{"compound": "ZrTi2Ni2", "space_group": "P4/mbm, No. 127", "method": "r²SCAN", "cell volume V [Å³]": 153.3, "number of atoms in the cell": 10}
{"compound": "Y2O3", "space_group": "R-3c", "method": "SevenNet-l3i5 (machine-learned potential)", "cell volume V (hexagonal axes, Z = 6) [Å³]": 448.9}
{"compound": "GaB4N5", "space_group": "R3m, No. 160", "method": "r²SCAN", "cell volume V (hexagonal axes) [Å³]": 207.7, "number of formula units Z": 3}
{"compound": "Mg4ZnSe5", "space_group": "R-3m", "method": "MACE-MPA-0 (machine-learned potential)", "cell volume V (hexagonal axes) [Å³]": 615.7, "number of formula units Z": 3}